DFT results

Formula; Space group; Theory; Result
CoNiPbS4; Cm; GGA-PBEsol; "unit cell volume 261.5 Å³; number of atoms in the cell 14"
PbCd2STe2; Imm2; GGA-PBEsol; unit cell volume (Z = 2) 411.2 Å³
LiCuTe; F-43m; SG4; unit cell volume (Z = 4) 231.4 Å³
Sr3SnS4; Fmm2; r²SCAN; "unit cell volume (32 atoms) 876.2 Å³; volume per atom 27.38 Å³"
BaPd5; P6/mmm; r²SCAN; "unit cell volume 116.3 Å³; number of atoms in the cell 6"
Si-II; -; GGA-PBEsol; "unit cell volume 60.08 Å³; number of atoms in the cell 4"
Mn3Fe; I4/mmm; MEAM (force field); unit cell volume (Z = 4) 196.7 Å³
TiMnCo3Sn2; R3m; r²SCAN; unit cell volume (hexagonal axes, Z = 3) 317.1 Å³
HfAu; P4/nmm; r²SCAN; unit cell volume (4 atoms) 77.12 Å³
LiUOsO6; P-31c; r²SCAN; "unit cell volume 207.0 Å³; number of formula units Z 2"
ordered ScZr0.5Ti0.5Cu4; I4/mmm; PET-OMat-S (machine-learned potential); unit cell volume (24 atoms) 355.8 Å³
β-InSe; -; PBEsol+D3(BJ); unit cell volume (8 atoms) 227.7 Å³
Zn3SnSe4; I-42m; SCAN+rVV10; "unit cell volume 409.3 Å³; number of atoms in the cell 16"
Na2LaYTe4; P2/m; GGA-PBEsol; "unit cell volume 256.7 Å³; number of atoms in the cell 8"
α-MoGe2; -; r²SCAN; "unit cell volume (12 atoms) 188.5 Å³; volume per atom 15.71 Å³"
SnSbTe4; P-3m1; r2SCAN+rVV10; "unit cell volume (12 atoms) 390.0 Å³; volume per atom 32.50 Å³"